{"formula": "Al9Ir3La2", "sg": "Cmcm", "xc": "r²SCAN", "Al 3p orbital occupancy per atom": 2.1, "centroid of the occupied Al 3p PDOS (EF = 0) [eV]": -3.47}
{"formula": "BeZnSe2", "sg": "Pmn21", "case": "hole carriers", "xc": "r²SCAN + SOC", "(S²σ/τ)_max at T = 300 K [×10¹⁰ W/(m K² s)]": 4.3, "(S²σ/τ)_max at T = 600 K [×10¹⁰ W/(m K² s)]": 14, "(S²σ/τ)_max at T = 900 K [×10¹⁰ W/(m K² s)]": 26}
{"formula": "CaGa4O7", "sg": "C2/c", "xc": "r²SCAN", "shear modulus [GPa]": 37, "elastic modulus (E) [GPa]": 99}
{"formula": "Sn2SeS3", "sg": "Cm", "xc": "HSE06 + SOC", "Seebeck coefficient along the maximum-conductivity direction at zero doping and T = 900 K [μV/K]": -217, "thermoelectric power of the undoped crystal along its second-best conducting axis at 900 K [μV/K]": -969, "zero-doping Seebeck coefficient at 900 K in the third most conductive principal direction [μV/K]": -433}